r²SCAN+rVV10 gives monoclinic C11H10O3N2S (Cm) an elastic stiffness C11 of 30.8 GPa, an elastic stiffness C12 of 5.2 GPa, an elastic stiffness C13 of 12.2 GPa, an elastic stiffness C22 of 24.8 GPa, an elastic stiffness C23 of 6.8 GPa and an elastic stiffness C33 of 32.2 GPa.
PBE0 gives tungsten on the indium site complexed with magnesium on the zinc site (WIn–MgZn) in monoclinic InGaZnO4 (IGZO) (P2/m) (ordered alloy) a (1+/2+) double donor level above the valence band of 2.99 eV.
r²SCAN+rVV10 shifted to the HSE06 gap predicts that monoclinic Br6 Na1 Os1 (C2/c) has a calculated offset of the absorption onset above the band gap of 0.10 eV, a photon energy hν at the 10 per micron onset of direct absorption of 1.71 eV, a direct absorption coefficient at 589 nm of 35 per μm and an ideal solar cell efficiency η (thickness L = 0.5 μm, direct absorption) of 29.5 %.
DFT (r2SCAN) predicts that a (001) slab of monoclinic B2 Ni3 Zn1 (C2/m) (remark: on (001), nearest to Ni) has a r2SCAN H2(g) dissociative chemisorption barrier of 0.49 eV and an ETS for H2 dissociation in r2SCAN of 0.49 eV.
HSE06+D3 gives orthorhombic Au1 Bi1 O3 (Pnma) a magnetic moment of 0.00 μB/atom.
hybrid DFT (HSE06) predicts that monoclinic C13H17NO3 (Cc) has a calculated E_gap of 5.17 eV.
DFT (r2SCAN) predicts that the 193Ir Mössbauer resonance in monoclinic Ir2 Mg3 Sr4 (C2/m) has an Ir isomer shift δ (vs. Ir metal) of 1.35 mm/s.
r²SCAN+U+rVV10 gives AgCrF6 (P-1) a shear modulus G of 18.6 GPa, a Young modulus of 48.4 GPa, a ν of 0.30, a crystal density of 4.59 g cm⁻³, a hydrostatic bulk modulus of 39.0 GPa and an elastic anisotropy index Aᵁ of 5.0.
DFT (r2SCAN) predicts that tetragonal Co9 Ga1 V2 (P4/mmm) has a mean Bader charge on vanadium atoms of 1.09 e, a mean Bader charge on cobalt atoms of -0.27 e and a mean Bader charge on gallium atoms of 0.22 e.
r²SCAN+rVV10 gives monoclinic As1 Br3 Tl1 (C2/m) a me*[010] of 0.63 m0, an electron effective mass in a direction tilted 7 degrees from the perpendicular to the ab plane of 0.99 m0 and an electron effective mass along a direction 7° from [100] of 1.6 m0.
DFT (r2SCAN) gives Sc3TiTa3N8 (R-3m) an optical reflectivity R at 450 nm of 29 %, an optical reflectivity R at 550 nm of 17 %, an optical reflectivity R at 633 nm of 52 % and an optical reflectivity R at 650 nm of 56 %.
r²SCAN+rVV10 with HSE06 band edges gives P-43m Cu3VS4(110)/Fd-3m La2Zr2O7(110) a band offset VBM(film) − VBM(substrate) of 2.15 eV and a band offset CBM(film) − CBM(substrate) of -1.40 eV.